Simulation summary

Formula  Symmetry  System  Functional  Result
ditungsten carbide(112̄1) surface  P3̄1m  outermost layer half a layer of C, subsurface 3 W  r²SCAN  Δz of surface C (positive away from the slab center) -0.22 Å
Ca₂ZnSbN(001) surface  P4/mmm  outermost layer half a layer of ZnSb, subsurface Ca₂N  r²SCAN  Δz of surface Zn (positive away from the slab center) -0.21 Å; Δz of surface Sb (positive away from the slab center) 0.48 Å
Fe₃SnGe(011̄2) surface  R3̄m  outermost layer FeGe, subsurface 2 Fe  r²SCAN  Δz of surface Ge (positive away from the slab center) 0.15 Å; Δz of surface Fe (positive away from the slab center) -0.01 Å
Ba₂La(CO₃)₃F(013) surface  P2₁/m  outermost layer F, subsurface 4 O  r²SCAN  Δz of surface F (positive away from the slab center) -0.34 Å